Computed values

Task: estimate the r2SCAN meta-GGA result for LaSc5Rh4 (space group P4/mmm).
Answer: unit cell volume 192.3 Å³, number of atoms in the cell 10 and volume per atom 19.23 Å³

Task: estimate the TPSS result for Sc3Ga (space group Pm-3m).
Answer: conventional cell volume 82.36 Å³ and number of formula units Z 1

Task: estimate the GGA-PBEsol result for cubic yttrium oxide fluoride (space group F-43m).
Answer: unit cell volume 153.2 Å³ and number of formula units Z 4

Task: estimate the r2SCAN meta-GGA result for Ca2Pt4Ga3Ge (space group P-4m2).
Answer: cell volume V 185.9 Å³ and number of formula units Z 1

Q: What does r2SCAN meta-GGA give for RbNbTeO6 (space group Ima2)?
A: The conventional cell volume is 547.6 Å³ and the number of atoms in the cell is 36.

Q: What does MACE-MPA-0 (machine-learned potential) give for NiCuIn4 (space group I422)?
A: The unit-cell volume is 232.7 Å³ and the number of atoms in the cell is 12.

Q: What does r2SCAN meta-GGA give for silver gallium disulfide (space group P-4m2)?
A: The unit cell volume (Z = 1) is 85.77 Å³ and the volume per atom is 21.44 Å³.

Q: What does SevenNet-0 (machine-learned potential) give for LaYGa2O6 (space group P4/mmm)?
A: The unit-cell volume (Z = 1) is 116.5 Å³.